CdZn4Se3Te2 (space group R3m) by DFT-PBEsol => unit-cell volume (hexagonal axes) 768.2 Å³, number of formula units Z 3
FeOF (space group Pmn21) by DFT-r2SCAN => unit-cell volume (Z = 2) 65.40 Å³, volume per atom 10.90 Å³
K2ZnSn2Se6 (space group P4/ncc) by r2SCAN+D4 => unit-cell volume 1319 Å³, number of atoms in the cell 44
La3LuO6 (space group P3m1) by DFT-HSE06 => unit-cell volume 154.6 Å³, number of atoms in the cell 10
Na2LaSbSe4 (space group P2/m) by PET-MAD-S 1.6 (machine-learned potential) => unit-cell volume 218.2 Å³, number of atoms in the cell 8
FeNi5 (space group P2/m) by MEAM (force field) => unit-cell volume (6 atoms) 66.81 Å³
Ga5AlO9 (space group P-3) by r2SCAN+rVV10 => unit-cell volume 281.7 Å³, number of atoms in the cell 30, volume per atom 9.390 Å³
EuGeN2 (space group P3m1) by DFT-PBE => unit-cell volume (4 atoms) 64.65 Å³
ZrSi2C3 (space group Imm2) by DFT-HSE06 => unit-cell volume (Z = 2) 144.8 Å³
LiBa2AgP2 (space group P-6m2) by PBE0-1/3 => unit-cell volume (Z = 1) 153.7 Å³, volume per atom 25.62 Å³
PbS (space group P63/mmc) by MACE-MPA-0 (machine-learned potential) => unit-cell volume 110.3 Å³, number of formula units Z 2, volume per atom 27.57 Å³
ZrPd5Sn (space group P4/mmm) by DFT-r2SCAN => unit-cell volume 121.3 Å³, number of formula units Z 1, volume per atom 17.33 Å³